First-principles data

Within HSE06 with spin–orbit coupling, electrons as charge carriers in In2 S3 [I4₁md] is found to have an absolute Seebeck coefficient S(T = 900 K) at doping level N = 1e+18 cm⁻³ of -487 μV/K, an absolute Seebeck coefficient S(T = 900 K) at doping level N = 1e+19 cm⁻³ of -292 μV/K and an absolute Seebeck coefficient S(T = 900 K) at doping level N = 1e+20 cm⁻³ of -122 μV/K.
Holes in the valence band of Bi4 Pd4 Zr3 [I4̄2m] was studied in HSE06 with spin–orbit coupling, where its absolute Seebeck coefficient S(T = 900 K) at doping level N = 1e+18 cm⁻³ equals -74 μV/K, its absolute Seebeck coefficient S(T = 900 K) at doping level N = 1e+19 cm⁻³ equals 296 μV/K, its absolute Seebeck coefficient S(T = 900 K) at doping level N = 1e+20 cm⁻³ equals 314 μV/K and its absolute Seebeck coefficient S(T = 900 K) at doping level N = 1e+21 cm⁻³ equals 135 μV/K.
Within r²SCAN with spin–orbit coupling, holes in the valence band of B2 Mg1 O6 Pt1 [R3̄] is found to have an absolute Seebeck coefficient S(T = 900 K) at doping level N = 1e+18 cm⁻³ of 844 μV/K, an absolute Seebeck coefficient S(T = 900 K) at doping level N = 1e+19 cm⁻³ of 645 μV/K, an absolute Seebeck coefficient S(T = 900 K) at doping level N = 1e+20 cm⁻³ of 447 μV/K and an absolute Seebeck coefficient S(T = 900 K) at doping level N = 1e+21 cm⁻³ of 247 μV/K.
Within HSE06 with spin–orbit coupling, holes in the valence band of Lu1 Na1 S2 [R3̄m] is found to have an absolute Seebeck coefficient S(T = 900 K) at doping level N = 1e+18 cm⁻³ of 711 μV/K, an absolute Seebeck coefficient S(T = 900 K) at doping level N = 1e+19 cm⁻³ of 513 μV/K, an absolute Seebeck coefficient S(T = 900 K) at doping level N = 1e+20 cm⁻³ of 322 μV/K and an absolute Seebeck coefficient S(T = 900 K) at doping level N = 1e+21 cm⁻³ of 158 μV/K.
Within r²SCAN with spin–orbit coupling, electrons as charge carriers in malayaite (CaSnSiO₅) is found to have an absolute Seebeck coefficient S(T = 900 K) at doping level N = 1e+18 cm⁻³ of -532 μV/K, an absolute Seebeck coefficient S(T = 900 K) at doping level N = 1e+19 cm⁻³ of -336 μV/K and an absolute Seebeck coefficient S(T = 900 K) at doping level N = 1e+20 cm⁻³ of -154 μV/K.
Within r²SCAN with spin–orbit coupling, electrons as charge carriers in Ca6 O17 P4 Sr1 [R3̄m] is found to have an absolute Seebeck coefficient S(T = 900 K) at doping level N = 1e+18 cm⁻³ of -575 μV/K, an absolute Seebeck coefficient S(T = 900 K) at doping level N = 1e+19 cm⁻³ of -378 μV/K, an absolute Seebeck coefficient S(T = 900 K) at doping level N = 1e+20 cm⁻³ of -190 μV/K and an absolute Seebeck coefficient S(T = 900 K) at doping level N = 1e+21 cm⁻³ of -50 μV/K.
Holes in the valence band of CsNa₃P₄O₁₂·4H₂O [Imm2] was studied in r²SCAN with spin–orbit coupling (remark: The holes are so heavy that they may hop rather than move in bands, which the calculation assumes), where its absolute Seebeck coefficient S(T = 900 K) at doping level N = 1e+18 cm⁻³ equals 819 μV/K, its absolute Seebeck coefficient S(T = 900 K) at doping level N = 1e+19 cm⁻³ equals 620 μV/K, its absolute Seebeck coefficient S(T = 900 K) at doping level N = 1e+20 cm⁻³ equals 422 μV/K and its absolute Seebeck coefficient S(T = 900 K) at doping level N = 1e+21 cm⁻³ equals 222 μV/K.
Within HSE06 with spin–orbit coupling, holes in ZnIn3AsSe4 [P1] is found to have an absolute Seebeck coefficient S(T = 900 K) at doping level N = 1e+18 cm⁻³ of 666 μV/K, an absolute Seebeck coefficient S(T = 900 K) at doping level N = 1e+19 cm⁻³ of 469 μV/K, an absolute Seebeck coefficient S(T = 900 K) at doping level N = 1e+20 cm⁻³ of 277 μV/K and an absolute Seebeck coefficient S(T = 900 K) at doping level N = 1e+21 cm⁻³ of 119 μV/K.
Holes in the valence band of Al4 Ba1 S7 [Pmn2₁] was studied in r²SCAN with spin–orbit coupling, where its absolute Seebeck coefficient S(T = 900 K) at doping level N = 1e+18 cm⁻³ equals 727 μV/K, its absolute Seebeck coefficient S(T = 900 K) at doping level N = 1e+19 cm⁻³ equals 528 μV/K, its absolute Seebeck coefficient S(T = 900 K) at doping level N = 1e+20 cm⁻³ equals 331 μV/K and its absolute Seebeck coefficient S(T = 900 K) at doping level N = 1e+21 cm⁻³ equals 140 μV/K.
Holes in the valence band of Ba2 O6 Rh1 Te1 [R3̄m] was studied in r²SCAN with spin–orbit coupling (remark: The undoped crystal's own electrons and holes change the coefficient by 10 μV/K or more up to 10¹⁸ per cm³ at 900 K, and the second set's often at heavier doping and lower temperature too. Those values hang on the gap, and on giving electrons and holes the same relaxation time. r2SCAN usually makes a gap too narrow. HSE06 gives these bands a gap of 1.47 eV), where its absolute Seebeck coefficient S(T = 900 K) at doping level N = 1e+18 cm⁻³ equals 421 μV/K, its absolute Seebeck coefficient S(T = 900 K) at doping level N = 1e+19 cm⁻³ equals 349 μV/K and its absolute Seebeck coefficient S(T = 900 K) at doping level N = 1e+20 cm⁻³ equals 165 μV/K.
Within HSE06 with spin–orbit coupling, holes in HfO2 [Pca21] is found to have an absolute Seebeck coefficient S(T = 900 K) at doping level N = 1e+18 cm⁻³ of 829 μV/K, an absolute Seebeck coefficient S(T = 900 K) at doping level N = 1e+19 cm⁻³ of 631 μV/K, an absolute Seebeck coefficient S(T = 900 K) at doping level N = 1e+20 cm⁻³ of 434 μV/K and an absolute Seebeck coefficient S(T = 900 K) at doping level N = 1e+21 cm⁻³ of 245 μV/K.
Electrons as charge carriers in C2 Hf1 N4 [Pbcn] was studied in r²SCAN with spin–orbit coupling, where its absolute Seebeck coefficient S(T = 900 K) at doping level N = 1e+18 cm⁻³ equals -745 μV/K, its absolute Seebeck coefficient S(T = 900 K) at doping level N = 1e+19 cm⁻³ equals -547 μV/K, its absolute Seebeck coefficient S(T = 900 K) at doping level N = 1e+20 cm⁻³ equals -352 μV/K and its absolute Seebeck coefficient S(T = 900 K) at doping level N = 1e+21 cm⁻³ equals -171 μV/K.
Electrons as charge carriers in Br2 Sr1 [Pnma] was studied in r²SCAN with spin–orbit coupling, where its absolute Seebeck coefficient S(T = 900 K) at doping level N = 1e+18 cm⁻³ equals -568 μV/K, its absolute Seebeck coefficient S(T = 900 K) at doping level N = 1e+19 cm⁻³ equals -374 μV/K, its absolute Seebeck coefficient S(T = 900 K) at doping level N = 1e+20 cm⁻³ equals -215 μV/K and its absolute Seebeck coefficient S(T = 900 K) at doping level N = 1e+21 cm⁻³ equals -130 μV/K.
Within r²SCAN with spin–orbit coupling, holes in the valence band of Bi3 O12 Sb1 W2 [P1] is found to have an absolute Seebeck coefficient S(T = 900 K) at doping level N = 1e+18 cm⁻³ of 743 μV/K, an absolute Seebeck coefficient S(T = 900 K) at doping level N = 1e+19 cm⁻³ of 545 μV/K, an absolute Seebeck coefficient S(T = 900 K) at doping level N = 1e+20 cm⁻³ of 346 μV/K and an absolute Seebeck coefficient S(T = 900 K) at doping level N = 1e+21 cm⁻³ of 141 μV/K.
Within r²SCAN with spin–orbit coupling, electrons in Pd3Si [Pnma] (remark: The undoped crystal's own electrons and holes change the coefficient by 10 μV/K or more up to 10²¹ per cm³ at 300 K, up to 10²¹ at 600 K and up to 10²¹ at 900 K, and the second set's often at heavier doping and lower temperature too. Those values, of which some even have their sign reversed, hang on the overlap, and on giving electrons and holes the same relaxation time) is found to have an absolute Seebeck coefficient S(T = 900 K) at doping level N = 1e+18 cm⁻³ of 4 μV/K, an absolute Seebeck coefficient S(T = 900 K) at doping level N = 1e+19 cm⁻³ of 3 μV/K, an absolute Seebeck coefficient S(T = 900 K) at doping level N = 1e+20 cm⁻³ of 2 μV/K and an absolute Seebeck coefficient S(T = 900 K) at doping level N = 1e+21 cm⁻³ of -6 μV/K.
Within r²SCAN with spin–orbit coupling, holes in the valence band of Cs1 Ho1 K2 O8 P2 [P3̄m1] (remark: The holes are so heavy that they may hop rather than move in bands, which the calculation assumes) is found to have an absolute Seebeck coefficient S(T = 900 K) at doping level N = 1e+18 cm⁻³ of 867 μV/K, an absolute Seebeck coefficient S(T = 900 K) at doping level N = 1e+19 cm⁻³ of 669 μV/K, an absolute Seebeck coefficient S(T = 900 K) at doping level N = 1e+20 cm⁻³ of 470 μV/K and an absolute Seebeck coefficient S(T = 900 K) at doping level N = 1e+21 cm⁻³ of 271 μV/K.
Within r²SCAN with spin–orbit coupling, electrons as charge carriers in Cu1 O3 P1 [R3̄] is found to have an absolute Seebeck coefficient S(T = 900 K) at doping level N = 1e+18 cm⁻³ of -626 μV/K, an absolute Seebeck coefficient S(T = 900 K) at doping level N = 1e+19 cm⁻³ of -428 μV/K, an absolute Seebeck coefficient S(T = 900 K) at doping level N = 1e+20 cm⁻³ of -234 μV/K and an absolute Seebeck coefficient S(T = 900 K) at doping level N = 1e+21 cm⁻³ of -65 μV/K.
Holes in the valence band of Ag3 P1 Se4 [I4̄2m] was studied in HSE06 with spin–orbit coupling, where its absolute Seebeck coefficient S(T = 900 K) at doping level N = 1e+18 cm⁻³ equals 787 μV/K, its absolute Seebeck coefficient S(T = 900 K) at doping level N = 1e+19 cm⁻³ equals 595 μV/K, its absolute Seebeck coefficient S(T = 900 K) at doping level N = 1e+20 cm⁻³ equals 397 μV/K and its absolute Seebeck coefficient S(T = 900 K) at doping level N = 1e+21 cm⁻³ equals 200 μV/K.
Holes in the valence band of Se5 Te1 [C2] was studied in r²SCAN with spin–orbit coupling (remark: The undoped crystal's own electrons and holes change the coefficient by 10 μV/K or more up to 10¹⁸ per cm³ at 900 K, and the second set's often at heavier doping and lower temperature too. Those values hang on the gap, and on giving electrons and holes the same relaxation time. r2SCAN usually makes a gap too narrow. HSE06 gives these bands a gap of 1.30 eV), where its absolute Seebeck coefficient S(T = 900 K) at doping level N = 1e+18 cm⁻³ equals 456 μV/K, its absolute Seebeck coefficient S(T = 900 K) at doping level N = 1e+19 cm⁻³ equals 513 μV/K, its absolute Seebeck coefficient S(T = 900 K) at doping level N = 1e+20 cm⁻³ equals 320 μV/K and its absolute Seebeck coefficient S(T = 900 K) at doping level N = 1e+21 cm⁻³ equals 125 μV/K.
Within r²SCAN with spin–orbit coupling, holes in AlAsO3 [R-3] is found to have an absolute Seebeck coefficient S(T = 900 K) at doping level N = 1e+18 cm⁻³ of 693 μV/K, an absolute Seebeck coefficient S(T = 900 K) at doping level N = 1e+19 cm⁻³ of 495 μV/K, an absolute Seebeck coefficient S(T = 900 K) at doping level N = 1e+20 cm⁻³ of 300 μV/K and an absolute Seebeck coefficient S(T = 900 K) at doping level N = 1e+21 cm⁻³ of 129 μV/K.
Holes in the valence band of B4 Ba1 O12 Sb2 [C2/c] was studied in r²SCAN with spin–orbit coupling (remark: The holes are so heavy that they may hop rather than move in bands, which the calculation assumes), where its absolute Seebeck coefficient S(T = 900 K) at doping level N = 1e+18 cm⁻³ equals 799 μV/K, its absolute Seebeck coefficient S(T = 900 K) at doping level N = 1e+19 cm⁻³ equals 601 μV/K, its absolute Seebeck coefficient S(T = 900 K) at doping level N = 1e+20 cm⁻³ equals 403 μV/K and its absolute Seebeck coefficient S(T = 900 K) at doping level N = 1e+21 cm⁻³ equals 204 μV/K.
Holes in LaScO3 [R-3c] was studied in HSE06 with spin–orbit coupling, where its absolute Seebeck coefficient S(T = 900 K) at doping level N = 1e+18 cm⁻³ equals 812 μV/K, its absolute Seebeck coefficient S(T = 900 K) at doping level N = 1e+19 cm⁻³ equals 614 μV/K, its absolute Seebeck coefficient S(T = 900 K) at doping level N = 1e+20 cm⁻³ equals 421 μV/K and its absolute Seebeck coefficient S(T = 900 K) at doping level N = 1e+21 cm⁻³ equals 254 μV/K.
Holes in BiTeCl [P63mc] was studied in r²SCAN with spin–orbit coupling (remark: The undoped crystal's own electrons and holes change the coefficient by 10 μV/K or more up to 10¹⁸ per cm³ at 600 K and up to 10¹⁹ at 900 K, and the second set's often at heavier doping and lower temperature too. Those values, of which some even have their sign reversed, hang on the gap, and on giving electrons and holes the same relaxation time. r2SCAN usually makes a gap too narrow. HSE06 gives these bands a gap of 0.78 eV), where its absolute Seebeck coefficient S(T = 900 K) at doping level N = 1e+18 cm⁻³ equals -3 μV/K, its absolute Seebeck coefficient S(T = 900 K) at doping level N = 1e+19 cm⁻³ equals 357 μV/K, its absolute Seebeck coefficient S(T = 900 K) at doping level N = 1e+20 cm⁻³ equals 207 μV/K and its absolute Seebeck coefficient S(T = 900 K) at doping level N = 1e+21 cm⁻³ equals 104 μV/K.
Within r²SCAN with spin–orbit coupling, electrons in MgAl2Si2 [P-3m1] (remark: The undoped crystal's own electrons and holes change the coefficient by 10 μV/K or more up to 10²⁰ per cm³ at 300 K, up to 10²¹ at 600 K and up to 10²¹ at 900 K, and the second set's often at heavier doping and lower temperature too. Those values hang on the overlap, and on giving electrons and holes the same relaxation time. r2SCAN can close a real gap. HSE06 gives these bands no gap) is found to have an absolute Seebeck coefficient S(T = 900 K) at doping level N = 1e+18 cm⁻³ of -39 μV/K, an absolute Seebeck coefficient S(T = 900 K) at doping level N = 1e+19 cm⁻³ of -40 μV/K, an absolute Seebeck coefficient S(T = 900 K) at doping level N = 1e+20 cm⁻³ of -44 μV/K and an absolute Seebeck coefficient S(T = 900 K) at doping level N = 1e+21 cm⁻³ of -70 μV/K.
Electrons as charge carriers in Ba1 H3 Na1 Pd1 [P6₃/mmc] was studied in HSE06 with spin–orbit coupling, where its absolute Seebeck coefficient S(T = 900 K) at doping level N = 1e+18 cm⁻³ equals -752 μV/K, its absolute Seebeck coefficient S(T = 900 K) at doping level N = 1e+19 cm⁻³ equals -554 μV/K, its absolute Seebeck coefficient S(T = 900 K) at doping level N = 1e+20 cm⁻³ equals -357 μV/K and its absolute Seebeck coefficient S(T = 900 K) at doping level N = 1e+21 cm⁻³ equals -170 μV/K.
Within r²SCAN with spin–orbit coupling, electrons as charge carriers in Ca1 Sn4 Te5 [Immm] (remark: The undoped crystal's own electrons and holes change the coefficient by 10 μV/K or more up to 10¹⁸ per cm³ at 600 K and up to 10¹⁹ at 900 K, and the second set's often at heavier doping and lower temperature too. Those values, of which some even have their sign reversed, hang on the gap, and on giving electrons and holes the same relaxation time. r2SCAN usually makes a gap too narrow. HSE06 gives these bands a gap of 0.40 eV) is found to have an absolute Seebeck coefficient S(T = 900 K) at doping level N = 1e+18 cm⁻³ of 15 μV/K, an absolute Seebeck coefficient S(T = 900 K) at doping level N = 1e+19 cm⁻³ of -227 μV/K, an absolute Seebeck coefficient S(T = 900 K) at doping level N = 1e+20 cm⁻³ of -242 μV/K and an absolute Seebeck coefficient S(T = 900 K) at doping level N = 1e+21 cm⁻³ of -130 μV/K.
Within HSE06 with spin–orbit coupling, holes in the valence band of maleevite (BaSi₂B₂O₈) (remark: The holes are so heavy that they may hop rather than move in bands, which the calculation assumes) is found to have an absolute Seebeck coefficient S(T = 900 K) at doping level N = 1e+18 cm⁻³ of 821 μV/K, an absolute Seebeck coefficient S(T = 900 K) at doping level N = 1e+19 cm⁻³ of 622 μV/K, an absolute Seebeck coefficient S(T = 900 K) at doping level N = 1e+20 cm⁻³ of 424 μV/K and an absolute Seebeck coefficient S(T = 900 K) at doping level N = 1e+21 cm⁻³ of 223 μV/K.
Holes in the valence band of Nb2 O7 Sn2 [C2/m] was studied in HSE06 with spin–orbit coupling, where its absolute Seebeck coefficient S(T = 900 K) at doping level N = 1e+18 cm⁻³ equals 653 μV/K, its absolute Seebeck coefficient S(T = 900 K) at doping level N = 1e+19 cm⁻³ equals 455 μV/K, its absolute Seebeck coefficient S(T = 900 K) at doping level N = 1e+20 cm⁻³ equals 262 μV/K and its absolute Seebeck coefficient S(T = 900 K) at doping level N = 1e+21 cm⁻³ equals 103 μV/K.
Holes in the valence band of B1 Bi1 O3 [P2₁/c] was studied in HSE06 with spin–orbit coupling, where its absolute Seebeck coefficient S(T = 900 K) at doping level N = 1e+18 cm⁻³ equals 672 μV/K, its absolute Seebeck coefficient S(T = 900 K) at doping level N = 1e+19 cm⁻³ equals 474 μV/K, its absolute Seebeck coefficient S(T = 900 K) at doping level N = 1e+20 cm⁻³ equals 281 μV/K and its absolute Seebeck coefficient S(T = 900 K) at doping level N = 1e+21 cm⁻³ equals 120 μV/K.
Within HSE06 with spin–orbit coupling, electrons as charge carriers in Ag2 F8 Pd1 Sn1 [P1̄] is found to have an absolute Seebeck coefficient S(T = 900 K) at doping level N = 1e+18 cm⁻³ of -772 μV/K, an absolute Seebeck coefficient S(T = 900 K) at doping level N = 1e+19 cm⁻³ of -574 μV/K, an absolute Seebeck coefficient S(T = 900 K) at doping level N = 1e+20 cm⁻³ of -375 μV/K and an absolute Seebeck coefficient S(T = 900 K) at doping level N = 1e+21 cm⁻³ of -176 μV/K.
Holes in BaInAlF6 [P3m1] was studied in HSE06 with spin–orbit coupling, where its absolute Seebeck coefficient S(T = 900 K) at doping level N = 1e+18 cm⁻³ equals 809 μV/K, its absolute Seebeck coefficient S(T = 900 K) at doping level N = 1e+19 cm⁻³ equals 611 μV/K, its absolute Seebeck coefficient S(T = 900 K) at doping level N = 1e+20 cm⁻³ equals 412 μV/K and its absolute Seebeck coefficient S(T = 900 K) at doping level N = 1e+21 cm⁻³ equals 215 μV/K.
Electrons in RbNbB2O6 [Pmn21] was studied in r²SCAN with spin–orbit coupling, where its absolute Seebeck coefficient S(T = 900 K) at doping level N = 1e+18 cm⁻³ equals -714 μV/K, its absolute Seebeck coefficient S(T = 900 K) at doping level N = 1e+19 cm⁻³ equals -515 μV/K, its absolute Seebeck coefficient S(T = 900 K) at doping level N = 1e+20 cm⁻³ equals -320 μV/K and its absolute Seebeck coefficient S(T = 900 K) at doping level N = 1e+21 cm⁻³ equals -139 μV/K.